First-principles data

Be$_{2}$Zn$_{3}$S$_{2}$Se$_{3}$ (space group #160)
functional: PET-OMAD-S (machine-learned potential)
unit cell volume (hexagonal axes, 30 atoms): 569.2 Å³
volume per atom: 18.97 Å³

Na6Ge2S7 (space group C2/c)
functional: r²SCAN
unit cell volume (60 atoms): 1382 Å³

AlGa$_{4}$NSb$_{4}$ (space group #160)
functional: r²SCAN
volume of the unit cell (hexagonal axes, Z = 3): 751.8 Å³

TmIr$_{2}$P$_{2}$ (space group #129)
functional: r²SCAN
conventional cell volume: 157.9 Å³
number of formula units Z: 2
volume per atom: 15.79 Å³

Zr2VSSe5 (space group P3m1)
functional: r2SCAN+D3(BJ)
volume of the unit cell: 209.6 Å³
number of formula units Z: 1

Zr3HfO8 (space group Pmm2)
functional: r²SCAN
unit cell volume: 134.6 Å³
number of formula units Z: 1

YZrIr$_{2}$Ga$_{4}$ (space group #38)
functional: r²SCAN
volume of the conventional unit cell: 277.6 Å³
number of formula units Z: 2

YIn$_{5}$Bi$_{2}$O$_{14}$ (space group #12)
functional: PBEsol
volume of the unit cell (Z = 2): 569.3 Å³
volume per atom: 12.94 Å³

CdZnGa$_{4}$O$_{8}$ (space group #216)
functional: LDA
unit cell volume: 599.7 Å³
number of formula units Z: 4

Ba$_{2}$ZnPb (space group #225)
functional: r²SCAN
volume of the unit cell: 597.0 Å³
number of atoms in the cell: 16

HfV$_{2}$SiC$_{4}$ (space group #156)
functional: r²SCAN
unit-cell volume: 97.48 Å³
number of atoms in the cell: 8

Ta$_{2}$CSi (space group #31)
functional: HSEsol+SOC
cell volume (8 atoms): 109.9 Å³
volume per atom: 13.74 Å³

LaCuO$_{3}$ (space group #167)
functional: SevenNet-0 (machine-learned potential)
cell volume (hexagonal axes): 353.2 Å³
number of formula units Z: 6

MnCr$_{3}$Te$_{4}$ (space group #111)
functional: LDA
volume of the unit cell: 186.1 Å³
number of atoms in the cell: 8

Ce$_{3}$Ga (space group #221)
functional: LDA
cell volume V (4 atoms): 89.53 Å³

D019 MoRh$_{3}$
functional: HSE06
unit cell volume: 109.9 Å³
number of formula units Z: 2

AlB5As6 (space group P-6m2)
functional: LDA
unit cell volume: 227.4 Å³
number of formula units Z: 1

MnAlO$_{3}$ (space group #148)
functional: r2SCAN+rVV10
remark: not the ground state
unit cell volume (hexagonal axes): 278.1 Å³
number of formula units Z: 6

Pd$_{2}$Te$_{2}$SeS (space group #6)
functional: PBEsol
volume of the unit cell: 123.8 Å³
number of formula units Z: 1

Sn$_{3}$Si (space group #115)
functional: MACE-MPA-0 (machine-learned potential)
volume of the unit cell: 124.3 Å³
number of formula units Z: 1

Pt$_{2}$ZnGa$_{2}$ (space group #164)
functional: PBEsol
unit cell volume (5 atoms): 79.98 Å³

tetragonal CsAuI$_{3}$ perovskite
functional: r²SCAN
volume of the conventional unit cell: 856.0 Å³
number of atoms in the cell: 20

InAl$_{5}$As$_{3}$P$_{3}$ (space group #156)
functional: vdW-DF-cx
conventional cell volume (12 atoms): 271.2 Å³

CsRbBr$_{2}$ (space group #166)
functional: PBE
volume of the conventional unit cell (hexagonal axes): 561.8 Å³
number of formula units Z: 3